Simulation summary

r2SCAN+U gives InMnNaF₆ (P4₂nm, #102) a field gradient Vzz (Na) of 0.61 ×10²¹ V/m², a field gradient's asymmetry (Na) of 0.83, a quadrupole coupling size (Na) of 1.54 MHz, a highest NQR line (Na) of 0.853 MHz, a field gradient Vzz (Mn) of 2.09 ×10²¹ V/m² and a field gradient's asymmetry (Mn) of 0.20.